{"formula": "BaNiCr2O8", "sg": "R-3, #148", "xc": "r²SCAN+U", "basal-plane hole effective mass [m_0]": 2.7}
{"formula": "parsonsite (Pb2UO2(PO4)2)", "case": "neutral vacant P site (VP), site 2i at 0.13 0.97 0.18, P-rich", "xc": "DFT-r2SCAN", "energy of formation [eV]": 11.28}
{"formula": "AgCoF3", "sg": "R-3c, #167", "xc": "GW (G0W0@r²SCAN)", "calculated bandgap energy [eV]": 3.27}
{"formula": "Sn5W8O22", "sg": "P63/m, #176", "case": "self-trapped hole", "xc": "DFT-r2SCAN", "polaron binding energy [eV]": 0.14, "trap level above the valence band edge [eV]": 0.65, "strain energy of the distorted lattice [eV]": 0.51, "activation energy for hopping [eV]": 0.09}
{"formula": "Mg6PdTi5Br36", "sg": "P321, #150", "xc": "HSEsol", "heat of formation [eV atom⁻¹]": -1.34}
{"formula": "MgIrZn", "sg": "Amm2, #38", "xc": "MGGAC", "calculated bandgap energy [eV]": 0.00}
{"formula": "Ca4Al2Si2O11", "sg": "C2, #5", "xc": "DFT-r2SCAN", "volume [Å3/atom]": 10.8}
{"formula": "Ca2LaZn4", "sg": "Immm, #71", "xc": "DFT-r2SCAN", "ρλ product along the least favorable axis [×10⁻¹⁶ Ω m²]": 34.2}
{"formula": "Mg4RuIrSn2", "sg": "P-6m2, #187", "xc": "DFT-r2SCAN", "interband part of Im ε(ω) at a photon energy of 3 eV": 7.8, "interband part of Im ε(ω) at a photon energy of 5 eV": 8.7}
{"formula": "K3Sc3CrTe8", "sg": "R-3m, #166", "xc": "r²SCAN+rVV10", "mean Bader effective charge Q_B of K [e]": 0.79, "mean Bader effective charge Q_B of Sc [e]": 1.69, "mean Bader effective charge Q_B of Cr [e]": 1.05, "mean Bader effective charge Q_B of Te [e]": -1.06}
{"formula": "C11H12ClNO4S", "sg": "P-1", "xc": "r²SCAN+rVV10", "E above hull [meV per atom]": 327, "cohesive energy [eV atom⁻¹]": 4.69, "volumetric mass density [g/cc]": 1.67}
{"formula": "AgCuGa2Te2Se2", "sg": "C2", "case": "N on Se's site", "xc": "r²SCAN+rVV10 with HSE06 band edges", "(-/0) defect level above the top of the valence band [eV]": 0.04, "(-/0) defect level below the bottom of the conduction band [eV]": 1.15}
{"formula": "Pd8InAl2", "sg": "C2/m", "case": "(100) surface, 19.3 Å film", "xc": "DFT-r2SCAN", "average nearest-neighbor distance ⟨d_NN⟩ [angstrom]": 2.544, "separation of the film's two opposite outermost atomic planes [angstrom]": 17.89, "shortest interatomic distance d_min [angstrom]": 2.414}
{"formula": "Zr3TeI7", "sg": "P3m1, #156", "xc": "r²SCAN+rVV10 shifted to the HSE06 gap", "calculated absorption edge offset above E_g [eV]": 0.50, "589 nm absorption coefficient due to k-conserving transitions [per μm]": 8.6, "ideal PCE at 0.5 μm absorber thickness (direct transitions only) [%]": 18.6}
{"formula": "TiPtZn", "sg": "P4mm, #99", "xc": "PET-OMat-S (machine-learned potential)", "volume [Å3/atom]": 15.3}
{"formula": "Ta2FeCo", "sg": "Amm2, #38", "xc": "DFT-r2SCAN", "volume [Å3/atom]": 14.1}
{"formula": "Al3Cu4", "sg": "I4/mmm, #139", "case": "+0.5% uniaxial strain along [001]", "xc": "optPBE-vdW", "density of states N(E) averaged over approximately E_F ± 0.2 eV [states/eV per atom]": 0.199}
{"formula": "In3AsSe6", "sg": "P-1", "case": "Ge on As's site", "xc": "DD-RSH-CAM", "(-/+) defect level above the top of the valence band [eV]": 0.95, "(-/+) defect level below the bottom of the conduction band [eV]": 0.65}
{"formula": "Fm-3m cobalt(110)/Pm-3m LaPd3(110)", "xc": "r²SCAN+rVV10", "W_sep [J m-2]": 3.49, "shortest interfacial contact distance [angstrom]": 2.45, "contact potential difference V_CPD [eV]": 0.447}
{"formula": "Ac3WO7", "sg": "Cmcm", "xc": "r²SCAN+U", "mean Bader effective charge Q_B of Ac [e]": 2.27, "mean Bader effective charge Q_B of W [e]": 2.87, "mean Bader effective charge Q_B of O [e]": -1.38}
{"formula": "Ba2NBr", "sg": "R-3m, #166", "xc": "DFT-HSE06", "calculated E_g^dir [eV]": 1.904}
{"formula": "SrLaAgIn", "sg": "F-43m, #216", "xc": "DFT-r2SCAN", "mean Bader atomic volume of strontium [Å3]": 20.5, "mean Bader atomic volume of lanthanum [Å3]": 27.1, "mean Bader atomic volume of silver [Å3]": 33.8, "mean Bader atomic volume of indium [Å3]": 40.4}
{"formula": "Hf3Ni3Sb4", "sg": "I-43d, #220", "xc": "DFT-r2SCAN", "heat of formation [eV atom⁻¹]": -0.60}
{"formula": "ZnGaAlTeSe3", "sg": "P1, #1", "xc": "r²SCAN+rVV10 shifted to the HSE06 gap", "calculated absorption edge offset above E_g [eV]": 0.16, "lowest photon energy with direct absorption coefficient α_dir ≥ 10 μm⁻¹ [eV]": 3.25, "589 nm absorption coefficient due to k-conserving transitions [per μm]": 0.00, "ideal PCE at 0.5 μm absorber thickness (direct transitions only) [%]": 7.9}